Calculated properties

Q: What does rSCAN give for cubic intermetallic ScAgCd2 (space group Fm-3m)?
A: The unit-cell volume (Z = 4) is 315.3 Å³ and the volume per atom is 19.71 Å³.

Q: What does r2SCAN give for tetragonal calcium iron boride CaFe4B4 (space group P4_2/n)?
A: The unit-cell volume is 190.4 Å³ and the number of formula units Z is 2.